Calculated properties

Formula & Symmetry & Functional & Remark & Result \\
\hline
ordered Cd$_{0.4}$Zn$_{0.6}$S$_{0.8}$Se$_{0.2}$ & #160 & PET-MAD-S 1.6 (machine-learned potential) & - & cell volume (hexagonal axes, 30 atoms) 673.4 Å³; volume per atom 22.45 Å³ \\
Nb$_4$W$_3$Mo$_2$ & #164 & r2SCAN+SOC & - & cell volume (9 atoms) 150.0 Å³ \\
InGa2N3 & P3m1 & PET-OMat-S (machine-learned potential) & - & cell volume (12 atoms) 158.0 Å³; volume per atom 13.17 Å³ \\
cerussite (PbCO$_3$) & #62 & PBE+D3 & D3 may have made this false & cell volume 284.2 Å³; number of atoms in the cell 20 \\
BeSe & P42/mnm & B1WC & - & cell volume 140.8 Å³; number of formula units Z 4 \\
ZrAl$_3$ & #69 & DFT (PBEsol) & doubtful: it relaxed to a cell whose proportions differ from the given one's by over 8% & cell volume 546.3 Å³; number of atoms in the cell 32 \\
Hf$_3$N$_4$ & #62 & r2SCAN+rVV10 & - & cell volume (Z = 4) 335.7 Å³; volume per atom 11.99 Å³ \\
ilmenite CoTiO$_3$ & - & rVV10 & - & cell volume (hexagonal axes) 314.7 Å³; number of atoms in the cell 30 \\